First-principles data

Q: What does r2SCAN with HSE06 band edges give for C_N in BaSiN2 (Cmce) (site 8e at 0.25 0.4 0.25)?
A: The emission linewidth at 300 K for electron capture by the 0 charge state is 0.54 eV.

Q: What does r2SCAN + SOC give for electrons as charge carriers in SrPdPt2O6 (Cmmm) (remark: The undoped crystal's own electrons and holes change the coefficient by 10 μV/K or more up to 10¹⁸ per cm³ at 300 K, up to 10²⁰ at 600 K and up to 10²⁰ at 900 K, and the second set's often at heavier doping and lower temperature too. Those values, of which some even have their sign reversed, hang on the gap, and on giving electrons and holes the same relaxation time. r2SCAN usually makes a gap too narrow. HSE06 gives these bands a gap of 1.67 eV)?
A: The maximum power factor per unit relaxation time (PF/τ) at 300 K is 7.1 ×10¹⁰ W/(m K² s), the maximum power factor per unit relaxation time (PF/τ) at 600 K is 19 ×10¹⁰ W/(m K² s) and the maximum power factor per unit relaxation time (PF/τ) at 900 K is 32 ×10¹⁰ W/(m K² s).

Task: estimate the DFT-HSE06 result for Zr on Nd's site in Ba2NdSbO6 (R-3) (remark: 4f levels left out).
Answer: (+1/−1) defect level above the top of the valence band 4.34 eV, (+1/−1) defect level below the bottom of the conduction band 1.39 eV, (−1/−3) defect level above the top of the valence band 4.37 eV and (−1/−3) defect level below the bottom of the conduction band 1.36 eV

Task: estimate the DFT-r2SCAN result for Ca2HfSnO6 (P21/c) (at 300 K).
Answer: intragranular κ_lat along the a axis (grain size 100 nm) 4.0 W m-1 K-1, κL ∥ b (within one 100 nm grain) 3.8 W m-1 K-1 and κL along c in a single 100 nm grain 4.0 W m-1 K-1

Q: What does r2SCAN+rVV10 give for Ba3AlS4Cl (Pnma)?
A: The stiffness coefficient c11 is 71.6 GPa, the stiffness coefficient c12 is 29.6 GPa, the stiffness coefficient c13 is 29.0 GPa, the stiffness coefficient c22 is 93.3 GPa, the stiffness coefficient c23 is 35.3 GPa and the stiffness coefficient c33 is 67.7 GPa.

Task: estimate the r2SCAN+rVV10 result for Ta(110) on Y2Si2O7(110).
Answer: interfacial separation 2.24 Å

Task: estimate the DFT-r2SCAN result for AgPtAsS2(130) (Cmc21).
Answer: specific surface energy 0.67 J/m^2

Q: What does SCAN0 give for Al4P3As (Amm2) (-1.5% biaxial strain in the (010) plane)?
A: The calculated Eg^dir is 2.819 eV.